DFT results

[r²SCAN] Li2PdGe in F-43m: share of sunlight that a flat surface absorbs = 19 %, plasmonic quality −ε1/ε2 at 633 nm = 5.66, reflectance at 633 nm = 91 %, transmittance of daylight through a film 10 nm thick = 70 %, contrast of the reflectance between polarisations at 633 nm = 0 points, ratio of the second-greatest to the greatest of the three principal plasma energies = 1